First-principles data

crystal; space group; theory; result
Li3MnPu2S6; #12; DFT (r2SCAN); "absolute local spin moment on Mn including SOC 4.39 Bohr magnetons; absolute local spin moment on Pu including SOC 4.13 Bohr magnetons; total spin mag. moment incl. SO coupling 3.70 μB per formula unit"
BaTe; Pm-3m; HSE06 with spin–orbit coupling; Seebeck coefficient α at 900 K without doping 43 uV/K